First-principles data

With r2SCAN, we obtain for BeAu2SiTe4 in I-42m a ρ of 7.043 g cm⁻³, a mean nearest-neighbor separation of 2.570 Å, a cell parameter a of 5.929 Å, a cell parameter along the c axis of 12.63 Å and a ⟨d_NN⟩ (Au site, 4-fold coordination) of 2.706 Å.
With r²SCAN+U, we obtain for CrSnF4 in C2/c an n-type DOS effective mass of 0.87 m0, an effective DOS N_c (T = 300 K) of 2e+19 cm⁻³, an E(next same-spin CB) − E(lowest CB) of 0.58 eV, an energy separation to the opposite-spin conduction band minimum of 0.34 eV, an effective hole mass of 4.8 m0 and a density of states effective mass of holes of 3.1 m0.
With HSE06, we obtain for Li replacing Ga (Li_Ga) in IGZO in R3m a ZPL (e⁻ capture at q = -1) of 1.44 eV, a reorganisation energy λ for electron capture by a centre of charge -1 of 1.12 eV, an average vibrational quantum for electron capture by a centre of charge -1 of 46 meV, a lower bound to the Huang-Rhys S factor for electron capture at a centre in charge state -1 of 24.4 and a classical barrier height E_b for radiationless electron capture at defect charge -1 of 0.02 eV.
Calculations on TiRu3O8 in Immm with r2SCAN yield an average linear thermal expansion coefficient at 100 K of 1.3 ppm/K, an average linear thermal expansion coefficient at 200 K of 3.4 ppm/K, an average linear thermal expansion coefficient at room temperature of 4.8 ppm/K, an average linear thermal expansion coefficient at 400 K of 5.5 ppm/K, an average linear thermal expansion coefficient at 500 K of 6.0 ppm/K and an average linear thermal expansion coefficient at 700 K of 6.4 ppm/K.
With r2SCAN, we obtain for CsInGe in P4/nmm a reflectivity for light of wavelength 450 nm of 49 %, a reflectivity for light of wavelength 550 nm of 52 %, a reflectivity for light of wavelength 633 nm of 54 % and a reflectivity for light of wavelength 650 nm of 53 %.
With PET-OMat-S (machine-learned potential), we obtain for Al4ZrTi2O12 in R-3 an average volume per atom of 10.0 Å3/atom.
Calculations on Ti5SnSb2 in I4/mcm with r2SCAN yield a Sb 5s electron count per atom (filled states) of 1.5, a barycentre of the filled part of the Sb 5s band referenced to the Fermi energy of -10.47 eV, a Sb 5p electron count per atom (filled states) of 3.8 and a barycentre of the filled part of the Sb 5p band referenced to the Fermi energy of -3.87 eV.
Calculations on ZrTi2N4 in Cmcm with r2SCAN yield a reflectivity for light of wavelength 450 nm of 43 %, a reflectivity for light of wavelength 550 nm of 37 %, a reflectivity for light of wavelength 633 nm of 33 % and a reflectivity for light of wavelength 650 nm of 33 %.
Calculations on ordered ZrSe1.5S1.5 in Pm with r²SCAN+rVV10 and r²SCAN yield an elastic tensor component C11 of 90.6 GPa, an elastic tensor component C12 of 22.4 GPa, an elastic tensor component C13 of 13.5 GPa, an elastic tensor component C22 of 138 GPa, an elastic tensor component C23 of 15.7 GPa and an elastic tensor component C33 of 45.3 GPa.
With r2SCAN, we obtain for Sc3PdS in Cmcm a maximum ρλ over the transport axes of 51.3 ×10⁻¹⁶ Ω m².
With r²SCAN+rVV10, we obtain for tetracarbonyldichloroosmium(II) in C2/c a bulk modulus of 12 GPa.
Calculations on RuCuAl2 in Cmmm with r2SCAN yield an average volume per atom of 13.1 Å3/atom.
Calculations on LiSnAs in R-3m with rVV10 yield a calculated energy band gap of 0.00 eV.
With r2SCAN, we obtain for sodium thallide in Cmcm an imaginary part of the dielectric constant due to interband transitions at 3 eV of 4.8 and an imaginary part of the dielectric constant due to interband transitions at 5 eV of 2.1.
Calculations on (I2)(AsF6) in C2/m with r²SCAN+rVV10 yield a main component V_zz of the EFG tensor at As of -1.79 ×10²¹ V/m², an As quadrupolar asymmetry parameter η_Q of 0.02, an absolute value of the nuclear quadrupole coupling constant of arsenic of 13.5 MHz, a maximum arsenic nuclear quadrupole resonance (NQR) frequency of 6.74 MHz, a main component V_zz of the EFG tensor at I of -121 ×10²¹ V/m² and an I quadrupolar asymmetry parameter η_Q of 0.77.
Calculations on Cs3MnO3 in P-1 with r2SCAN yield a net magnetic moment μ of 0.00 Bohr magnetons per atom.
Calculations on MgHf2Cu2 in P4/mbm with r2SCAN yield an unscreened free-carrier plasma energy ħω_p of 3.19 eV, an unscreened plasma energy (minimum over polarisation directions) of 2.39 eV, a lowest-energy plasmon of 15.37 eV, a quasi-static Q_LSPR (−ε_1/ε_2) at 633 nm of 0.22, an absorptance averaged over the solar spectrum in the opaque limit of 40 % and a fraction of daylight transmitted by a 10-nm-thick film of 25 %.
With r²SCAN+rVV10, we obtain for HfSn3O5 in P21/c an average volume per atom of 16.0 Å3/atom.
With r2SCAN, we obtain for thallium(I) hexafluoroarsenate in R-3 an average phonon frequency of the Tl atoms of 41 cm⁻¹, an average phonon frequency of the As atoms of 344 cm⁻¹ and an average phonon frequency of the F atoms of 338 cm⁻¹.
Calculations on Ag3TiF7 in R3m with r2SCAN yield a cell parameter a of 7.198 Å and a cell parameter along the c axis of 9.720 Å.
With r²SCAN+rVV10, we obtain for Ni2TeS2 in Pbcn (remark: the magnetic order is undecided) a net magnetic moment μ of 0.00 Bohr magnetons per atom.
Calculations on KCaNpCl6 in P-31c with r²SCAN+rVV10 shifted to the HSE06 gap yield a n(E ⊥ c) at 589 nm of 1.66 and an index of refraction along c at a wavelength of 589 nm of 1.63.
Calculations on ScAl7N8 in P3m1 with r2SCAN yield a net magnetic moment μ of 0.00 Bohr magnetons per atom.
Calculations on MgPbAt4 in C2/m with r²SCAN+rVV10 yield a convex hull distance ΔE_hull of 18 meV/atom, a ρ of 7.17 g cm⁻³ and a formation enthalpy with spin-orbit coupling of -0.599 eV per atom.
With vdW-DF-C09, we obtain for Mn6Zn2CN in Fm-3m (remark: doubtful: it includes the strain energy of another functional's geometry) an energy of mixing ΔE_mix (reference states: Mn3ZnC and Mn3ZnN, both in space group Pm-3m) of 22.77 meV/atom.
With HSE06 + SOC, we obtain for p-type carriers in Sc2WO6 in P42/mnm a peak τ-scaled power factor σS²/τ at room temperature of 6.0 ×10¹⁰ W/(m K² s), a peak τ-scaled power factor σS²/τ at 600 K of 16 ×10¹⁰ W/(m K² s) and a peak τ-scaled power factor σS²/τ at 900 K of 25 ×10¹⁰ W/(m K² s).
With r2SCAN, we obtain for La4AgAl in P4/mmm a bulk modulus of 36 GPa.
Calculations on Li2TcBr6 in R-3 with r²SCAN+rVV10 yield a convex hull distance ΔE_hull of 0.0 meV/atom, a cohesive energy per atom of 3.21 eV per atom and a ρ of 4.33 g cm⁻³.
Calculations on the (101) surface of YAgTe2 in P-421m (Te termination above AgTe) with r²SCAN+rVV10 yield a surface formation energy of 0.62 J/m2.
With r2SCAN, we obtain for Mg2ZrPd in Cmcm an average volume per atom of 19.8 Å3/atom.
Calculations on Cu3Au-type Pt3In (+1.6% (111) biaxial strain, out-of-plane dimension fixed) with PBEsol yield a D(E) averaged from about 0.2 eV below to about 0.2 eV above E_F of 0.775 states/eV per atom, an avg. Fermi velocity v_F of 3.860 10⁵ m/s, an elastic strain energy of 12.45 meV/atom and an average of the two in-plane principal stresses (tension taken as positive) of 7.408 GPa.
Calculations on Ba2CdIn2O6 in C2/m with HSE06 (remark: without LO-TO splitting) yield a maximum zone-center phonon frequency (no LO-TO splitting) of 677 cm⁻¹.